First-principles data

Hf6PtAs2 in P-62m
functional: r2SCAN
ρλ along the worst axis: 50.9 ×10⁻¹⁶ Ω m²

CaCuZn₂ in Cmcm
functional: r2SCAN
ρλ along the worst axis: 25.3 ×10⁻¹⁶ Ω m²

Ca₂CrPt₄Ge₃ in P-4m2
functional: r2SCAN
ρλ along the worst axis: 136 ×10⁻¹⁶ Ω m²

PtAuSn₂ in P-3m1
functional: r2SCAN
ρλ along the worst axis: 13.9 ×10⁻¹⁶ Ω m²

La3PtCu2In3 in P-62m
functional: r2SCAN
ρλ along the worst axis: 29.6 ×10⁻¹⁶ Ω m²

Sc₃OS in Cmcm
functional: r2SCAN
ρλ along the worst axis: 29.5 ×10⁻¹⁶ Ω m²

VPd₁₄Al in P4/mmm
functional: r2SCAN
ρλ along the worst axis: 13.1 ×10⁻¹⁶ Ω m²
transport spin polarisation: -10 %

Mg₇Ga in I4/mmm
functional: r2SCAN
ρλ along the worst axis: 13.6 ×10⁻¹⁶ Ω m²

Pd₄Pt₁₅Ag in P4/mmm
functional: r2SCAN
ρλ along the worst axis: 7.97 ×10⁻¹⁶ Ω m²

Ag₄Se in I4/m
functional: r2SCAN
ρλ along the worst axis: 55.2 ×10⁻¹⁶ Ω m²

Ba₂InGaN in P2₁/m
functional: r2SCAN+rVV10
ρλ along the worst axis: 295 ×10⁻¹⁶ Ω m²

Ti2Co in Cmcm
functional: r2SCAN
ρλ along the worst axis: 19.6 ×10⁻¹⁶ Ω m²

ScPd₉Te₂ in P4/mmm
functional: r2SCAN
ρλ along the worst axis: 33.2 ×10⁻¹⁶ Ω m²

Nb2PtAu in I4/mmm
functional: r2SCAN
ρλ along the worst axis: 11.4 ×10⁻¹⁶ Ω m²

NiSi₄P₄ in P1
functional: r2SCAN
ρλ along the worst axis: 259 ×10⁻¹⁶ Ω m²

Sr2MgAg in P4/mmm
functional: r2SCAN
ρλ along the worst axis: 16.1 ×10⁻¹⁶ Ω m²

Cu₅Zn₇Ga in Imm2
functional: r2SCAN
ρλ along the worst axis: 21.7 ×10⁻¹⁶ Ω m²

Y2TiInN in P4/mmm
functional: r2SCAN
ρλ along the worst axis: 49.1 ×10⁻¹⁶ Ω m²
transport spin polarisation: 5 %

SrAg₂Sn₂ in P4/nmm
functional: r2SCAN
ρλ along the worst axis: 21.1 ×10⁻¹⁶ Ω m²

Y₃AgGa₃Ge₂ in P-62m
functional: r2SCAN
ρλ along the worst axis: 24.6 ×10⁻¹⁶ Ω m²

Ti₂Ta₅ in I4/mmm
functional: r2SCAN
ρλ along the worst axis: 18.5 ×10⁻¹⁶ Ω m²

CuAm₃GeS₇ in P6₃
functional: r2SCAN
ρλ along the worst axis: 571 ×10⁻¹⁶ Ω m²
transport spin polarisation: 100 %

V₃Mo₄ in R-3
functional: r2SCAN
ρλ along the worst axis: 7.68 ×10⁻¹⁶ Ω m²

Ag₆ZrF₁₂ in R-3
functional: r2SCAN
ρλ along the worst axis: 190 ×10⁻¹⁶ Ω m²
transport spin polarisation: -100 %

Ca3Mg3InGa2 in P-62m
functional: r2SCAN
ρλ along the worst axis: 31.3 ×10⁻¹⁶ Ω m²

Cr₂N in Pbcn
functional: r2SCAN
ρλ along the worst axis: 113 ×10⁻¹⁶ Ω m²

Sc₄Ru₃Si in P4/mmm
functional: r2SCAN
ρλ along the worst axis: 25.1 ×10⁻¹⁶ Ω m²

Sc3Ni2Ag in P4/mmm
functional: r2SCAN
ρλ along the worst axis: 12.3 ×10⁻¹⁶ Ω m²

CePt5 in P6/mmm
functional: r2SCAN
ρλ along the worst axis: 14.3 ×10⁻¹⁶ Ω m²

Ca₂Cu₅Al₅ in Pmmm
functional: r2SCAN
ρλ along the worst axis: 16.1 ×10⁻¹⁶ Ω m²

Zn5Bi in P6/mmm
functional: r2SCAN
ρλ along the worst axis: 11.3 ×10⁻¹⁶ Ω m²

Ce5AmN6 in C2/m
functional: r2SCAN
ρλ along the worst axis: 72.1 ×10⁻¹⁶ Ω m²